First-principles data

r2SCAN with HSE06 band edges predicts that CoSi on 3C-SiC (110) (remark: this method failed its lab check) has a Schottky barrier to the conduction band of 0.73 eV and a Schottky barrier to the valence band of 1.49 eV. Experiment gives CoSi on SiC (α) a Schottky barrier for electrons of 1.05 eV (n-type, polycrystalline silicide contact).
HSE06 predicts that the (110) face of ordered Cd$_{0.25}$Zn$_{0.75}$Se (#215) (outermost layer Se, subsurface 2 Zn, from the bulk band edges) has a surface IP of 6.34 eV.